## alpha-GeTe (space group R3m)
MACE-MPA-0 (machine-learned potential) results
conventional cell volume (hexagonal axes, Z = 3): 171.6 Å³
volume per atom: 28.59 Å³

## Ti2MoNi (space group Fm-3m)
GGA-PBEsol results
conventional cell volume (Z = 4): 224.8 Å³

## CrMoIr8 (space group P4/m)
BEEF-vdW results
conventional cell volume: 145.0 Å³
number of atoms in the cell: 10

## Bi4CuTe7 (space group P-3m1)
r2SCAN+rVV10 results
conventional cell volume (12 atoms): 385.4 Å³

## Sn3CGe2 (space group Cm)
GGA-PBEsol results
conventional cell volume (Z = 4): 570.9 Å³

## CTe2 (space group Pbcn)
r2SCAN+rVV10 results
conventional cell volume: 409.3 Å³
number of atoms in the cell: 12
volume per atom: 34.11 Å³

## C15 HfZn2
GGA-PBE results
conventional cell volume: 396.4 Å³
number of formula units Z: 8
volume per atom: 16.52 Å³

## InAl2GaSb4 (space group Pmm2)
MACE-MPA-0 (machine-learned potential) results
conventional cell volume: 250.2 Å³
number of formula units Z: 1